Compound, Symmetry, Case, Method, Remark, Result
BiRb6AsS8, P-43m, -, TASK, -, average electron effective mass 1.90 m0
MnAsO4, P2_1/c, -, HSE06, without scattering by spins, "phonon thermal conductivity along a at 300 K from the BTE with HSE06 force constants 3.55 W/mK; κ_lat along the b axis at 300 K from the phonon Boltzmann equation in HSE06 3.07 W/mK; lattice thermal cond. κ_latt ∥ c (T = 300 K, HSE06, Boltzmann eq.) 3.65 W/mK; directionally averaged lattice thermal conductivity κL of the isotopically pure crystal at 300 K from the HSE06 phonon BTE 3.02 W/mK; maximum directional lattice thermal conductivity κ_lat at T = 300 K (BTE with HSE06 force constants) 4.15 W/mK"
Al4C3(0001) (R-3m)/La2O3(0001) (P-3m1) heterostructure, -, -, r2SCAN+rVV10 with HSE06 band edges, -, valence band discontinuity ΔEv (positive if higher in Al4C3) 1.98 eV; conduction band discontinuity ΔEc (positive if higher in Al4C3) -1.15 eV
TiSSe, C2, C2 order, PET-OMAD-S (machine-learned potential), -, total energy with respect to the I212121-ordered phase 0.835 meV per atom
Bi2SiO5, Cmc2_1, "neutral vacancy on the O sublattice, O-rich", r2SCAN, -, E_f 3.83 eV
DyReB4, Pbam, -, r2SCAN, -, ε′(633 nm) 8.0; imaginary relative permittivity (2nk) at 633 nm 16
CaH4I2O10·4H2O, C2/c, -, r2SCAN+rVV10, -, cell volume per atom 9.1 Å^3/atom
IrNbZr2, P4/mmm, -, r2SCAN, -, single-crystal elastic constant C11 183 GPa; single-crystal elastic constant C12 159 GPa; single-crystal elastic constant C13 142 GPa; single-crystal elastic constant C33 210 GPa; single-crystal elastic constant C44 43.9 GPa; single-crystal elastic constant C66 71.4 GPa